DFT results

r2SCAN and r2SCAN+rVV10 predicts that TeSe (P1) (remark: signs depend on the cell's orientation) has a r11^ion of -9.49 pm/V, a r62^ion of 2.20 pm/V, a r21^ion of 0.73 pm/V, a r22^ion of 3.77 pm/V, a r63^ion of -2.64 pm/V and a r23^ion of -2.32 pm/V.
r²SCAN predicts that KBePO₄ (Pna2₁) (remark: signs depend on the cell's orientation) has a r42^ion of -0.43 pm/V, a r23^ion of -0.39 pm/V, a r13^ion of 0.50 pm/V, a r33^ion of 0.08 pm/V and a r51^ion of 0.11 pm/V.
r²SCAN gives Dion–Jacobson CsBiNb₂O₇ (remark: signs depend on the cell's orientation) a r33^ion of 14.8 pm/V, a r42^ion of 3.21 pm/V, a r23^ion of 3.07 pm/V, a r51^ion of -0.60 pm/V and a r13^ion of 0.29 pm/V.
r2SCAN and r2SCAN+rVV10 gives In₅P₃S₃ (Pmm2) (remark: signs depend on the cell's orientation) a r51^ion of -1.82 pm/V, a r13^ion of 0.23 pm/V, a r23^ion of -0.31 pm/V, a r42^ion of -0.32 pm/V and a r33^ion of 0.08 pm/V.
r²SCAN gives CuGaSeS (I2₁2₁2₁) (remark: signs depend on the cell's orientation) a r41^ion of -0.81 pm/V, a r52^ion of -0.68 pm/V and a r63^ion of -0.55 pm/V.
r²SCAN predicts that Li3SbS3 (Pna21) (remark: signs depend on the cell's orientation) has a r33^ion of -1.45 pm/V, a r42^ion of -0.35 pm/V, a r13^ion of 0.44 pm/V, a r23^ion of -0.10 pm/V and a r51^ion of 0.31 pm/V.
r2SCAN and r2SCAN+rVV10 predicts that BaAsSe2 (C2) (remark: signs depend on the cell's orientation) has a r41^ion of -0.96 pm/V, a r22^ion of -1.41 pm/V, a r61^ion of -1.91 pm/V, a r52^ion of -0.65 pm/V, a r43^ion of 1.14 pm/V and a r32^ion of -0.87 pm/V.
r²SCAN gives Cu₂CdSiTe₂S₂ (C2) (remark: signs depend on the cell's orientation) a r32^ion of 1.02 pm/V, a r43^ion of 0.49 pm/V, a r63^ion of 0.65 pm/V, a r52^ion of 0.52 pm/V, a r22^ion of 0.67 pm/V and a r41^ion of 0.09 pm/V.
r2SCAN and r2SCAN+rVV10 predicts that BaSrMgSbP (Cmc2₁) (remark: signs depend on the cell's orientation) has a r33^ion of 2.66 pm/V, a r42^ion of -1.00 pm/V, a r13^ion of -0.59 pm/V, a r51^ion of -0.35 pm/V and a r23^ion of 0.37 pm/V.
r²SCAN predicts that Sc₂P₃N₇ (P4̄2₁m) (remark: signs depend on the cell's orientation) has a r63^ion of 0.14 pm/V and a r41^ion of -0.20 pm/V.
r²SCAN gives the gallium sulfide Ga₂S₃ (Imm2) (remark: signs depend on the cell's orientation) a r51^ion of 1.91 pm/V, a r23^ion of -0.43 pm/V, a r42^ion of -0.25 pm/V, a r13^ion of 0.05 pm/V and a r33^ion of -0.56 pm/V.
r2SCAN and r2SCAN+rVV10 gives PtP₂S₆ (C2) (remark: signs depend on the cell's orientation) a r61^ion of -0.17 pm/V, a r12^ion of -0.08 pm/V, a r22^ion of 0.09 pm/V, a r32^ion of 0.11 pm/V, a r43^ion of 0.01 pm/V and a r41^ion of -0.12 pm/V.
r²SCAN gives half-Heusler LiZnN (remark: signs depend on the cell's orientation) a r41^ion of 2.65 pm/V.